{"formula": "intermetallic AgZnAl2", "sg": "No. 12", "xc": "DFT (r2SCAN)", "minimum Ag–Al interatomic distance [Å]": 2.73, "minimum Zn–Al interatomic distance [Å]": 2.73}
{"formula": "LaSc2O2N", "sg": "No. 164", "xc": "DFT (r2SCAN)", "minimum Sc–O interatomic distance [Å]": 2.19, "minimum Sc–N interatomic distance [Å]": 2.26, "minimum La–O interatomic distance [Å]": 2.63}
{"formula": "intermetallic Rh6PtCu", "sg": "No. 12", "xc": "DFT (r2SCAN)", "minimum Rh–Cu interatomic distance [Å]": 2.63, "shortest Rh–Rh bond length [Å]": 2.64, "minimum Rh–Pt interatomic distance [Å]": 2.68}
{"formula": "Ni(O2)F", "sg": "C2221", "xc": "r2SCAN+U", "shortest O–O bond length [Å]": 1.32, "minimum Ni–F interatomic distance [Å]": 1.91}
{"formula": "Ba3Y2O5Cl2", "sg": "No. 139", "xc": "DFT (r2SCAN)", "minimum Y–O interatomic distance [Å]": 2.13, "minimum Ba–O interatomic distance [Å]": 2.74, "minimum Y–Cl interatomic distance [Å]": 2.99}
{"formula": "C9H13Cl2N3O", "sg": "No. 2", "xc": "r2SCAN+rVV10", "minimum H–O interatomic distance [Å]": 0.98, "minimum H–N interatomic distance [Å]": 1.04, "minimum C–H interatomic distance [Å]": 1.08, "minimum C–N interatomic distance [Å]": 1.33, "shortest C–C bond length [Å]": 1.37, "minimum H–Cl interatomic distance [Å]": 2.05}
{"formula": "thulium iron silicide (Tm3FeSi3)", "sg": "No. 12", "xc": "DFT (r2SCAN)", "minimum Fe–Si interatomic distance [Å]": 2.36, "shortest Si–Si bond length [Å]": 2.49, "minimum Tm–Si interatomic distance [Å]": 2.86}
{"formula": "intermetallic Hf6WBi2", "sg": "No. 189", "xc": "DFT (r2SCAN)", "minimum Hf–W interatomic distance [Å]": 2.70, "minimum Hf–Bi interatomic distance [Å]": 3.03}
{"formula": "lithium strontium aluminum nitride (LiSrAl3N4)", "sg": "No. 2", "xc": "DFT (r2SCAN)", "minimum Al–N interatomic distance [Å]": 1.86, "minimum Li–N interatomic distance [Å]": 1.98, "minimum Sr–N interatomic distance [Å]": 2.64}
{"formula": "rubidium mercury actinium fluoride (Rb2HgAcF8)", "sg": "No. 2", "xc": "DFT (r2SCAN)", "minimum Hg–F interatomic distance [Å]": 2.05, "minimum Ac–F interatomic distance [Å]": 2.42, "minimum Rb–F interatomic distance [Å]": 2.73}
{"formula": "sodium yttrium mercury chloride (NaYHgCl6)", "sg": "No. 163", "xc": "r2SCAN+rVV10", "minimum Y–Cl interatomic distance [Å]": 2.64, "minimum Hg–Cl interatomic distance [Å]": 2.68, "minimum Na–Cl interatomic distance [Å]": 2.80}
{"formula": "samarium rhodium germanide (SmRh6Ge4)", "sg": "No. 187", "xc": "DFT (r2SCAN)", "minimum Rh–Ge interatomic distance [Å]": 2.46, "minimum Sm–Ge interatomic distance [Å]": 3.11}
{"formula": "intermetallic MnRu5Ga6", "sg": "No. 71", "xc": "DFT (r2SCAN)", "minimum Ru–Ga interatomic distance [Å]": 2.53, "minimum Mn–Ga interatomic distance [Å]": 2.68}
{"formula": "Na2Sr(CO3)2", "sg": "No. 148", "xc": "DFT (r2SCAN)", "minimum C–O interatomic distance [Å]": 1.29, "minimum Na–O interatomic distance [Å]": 2.34, "minimum Sr–O interatomic distance [Å]": 2.50}
{"formula": "intermetallic Nb14VPt", "sg": "No. 123", "xc": "DFT (r2SCAN)", "minimum Nb–V interatomic distance [Å]": 2.81, "shortest Nb–Nb bond length [Å]": 2.82, "minimum Nb–Pt interatomic distance [Å]": 2.84}
{"formula": "indium chromium sulfide (InCrS3)", "sg": "No. 11", "xc": "r2SCAN+rVV10", "minimum Cr–S interatomic distance [Å]": 2.40, "minimum In–S interatomic distance [Å]": 2.44}
{"formula": "sodium actinium iodide (NaAcI4)", "sg": "No. 12", "xc": "r2SCAN+rVV10", "minimum Ac–I interatomic distance [Å]": 3.21, "minimum Na–I interatomic distance [Å]": 3.22}
{"formula": "intermetallic Y3MgRu", "sg": "No. 69", "xc": "DFT (r2SCAN)", "shortest Mg–Mg bond length [Å]": 2.73, "minimum Y–Ru interatomic distance [Å]": 2.81}
{"formula": "EuH2SiO4", "sg": "No. 122", "xc": "DFT (r2SCAN)", "minimum H–O interatomic distance [Å]": 1.21, "minimum Si–O interatomic distance [Å]": 1.64, "minimum Eu–O interatomic distance [Å]": 2.57}
{"formula": "Sc2RhGa", "sg": "P4/mmm", "xc": "DFT (r2SCAN)", "minimum Sc–Ga interatomic distance [Å]": 2.84, "minimum Sc–Rh interatomic distance [Å]": 2.84}
{"formula": "intermetallic Ca8PtIn2", "sg": "No. 12", "xc": "DFT (r2SCAN)", "minimum Ca–Pt interatomic distance [Å]": 2.93, "minimum Ca–In interatomic distance [Å]": 3.22}
{"formula": "ZrMoB2", "sg": "Amm2", "xc": "DFT (r2SCAN)", "shortest B–B bond length [Å]": 1.84, "minimum Mo–B interatomic distance [Å]": 2.31, "minimum Zr–B interatomic distance [Å]": 2.48}
{"formula": "intermetallic Sr6Rh2Ag", "sg": "No. 162", "xc": "DFT (r2SCAN)", "minimum Sr–Rh interatomic distance [Å]": 2.94, "minimum Sr–Ag interatomic distance [Å]": 3.27}
{"formula": "Ni2Ge(BO3)2", "sg": "No. 148", "xc": "r2SCAN+U+rVV10", "minimum B–O interatomic distance [Å]": 1.39, "minimum Ni–O interatomic distance [Å]": 2.04, "minimum Ge–O interatomic distance [Å]": 2.32}
{"formula": "Ag3(PF6)Cl2", "sg": "C2/m", "xc": "DFT (r2SCAN)", "minimum P–F interatomic distance [Å]": 1.61, "minimum Ag–Cl interatomic distance [Å]": 2.47}
{"formula": "MoTeSe", "sg": "No. 160", "xc": "r2SCAN+rVV10", "minimum Mo–Se interatomic distance [Å]": 2.54, "minimum Mo–Te interatomic distance [Å]": 2.71}
{"formula": "sodium uranium sulfide (Na2U2S5)", "sg": "No. 64", "xc": "DFT (r2SCAN)", "minimum U–S interatomic distance [Å]": 2.70, "minimum Na–S interatomic distance [Å]": 2.84}
{"formula": "BaCaI4", "sg": "P2/m", "xc": "r2SCAN+rVV10", "minimum Ca–I interatomic distance [Å]": 3.15, "minimum Ba–I interatomic distance [Å]": 3.42}
{"formula": "rubidium chromium sulfide (RbCrS2)", "sg": "No. 166", "xc": "DFT (r2SCAN)", "minimum Cr–S interatomic distance [Å]": 2.46, "minimum Rb–S interatomic distance [Å]": 3.24}
{"formula": "yttrium rhodium oxide (YRhO3)", "sg": "No. 63", "xc": "DFT (r2SCAN)", "minimum Rh–O interatomic distance [Å]": 2.02, "minimum Y–O interatomic distance [Å]": 2.23}
{"formula": "intermetallic La3Mg7Al4", "sg": "No. 12", "xc": "DFT (r2SCAN)", "minimum Mg–Al interatomic distance [Å]": 2.80, "minimum La–Mg interatomic distance [Å]": 3.33, "minimum La–Al interatomic distance [Å]": 3.36}
{"formula": "Tl2Ra2Ca2Cu3O10", "sg": "Imm2", "xc": "r2SCAN+U", "minimum Cu–O interatomic distance [Å]": 1.94, "minimum Tl–O interatomic distance [Å]": 1.99, "minimum Ca–O interatomic distance [Å]": 2.47, "minimum Ra–O interatomic distance [Å]": 2.80}